First-principles data

vdW-DF predicts that Hf<sub>2</sub>ZrN [Cmmm] (+2.4% uniaxial deformation along [010]) has a cell volume per atom of 18 Å³ per atom.

r2SCAN+rVV10 gives KLiPuCl6 [P-31c] a cell volume per atom of 29 Å³ per atom.

r²SCAN gives Ir<sub>3</sub>Zn [Imm2] a ρλ along the worst axis of 20.7 ×10⁻¹⁶ Ω m².

r2SCAN+rVV10 predicts that Fr2NaLaAt6 [Fm-3m] has a cell volume per atom of 51 Å³ per atom.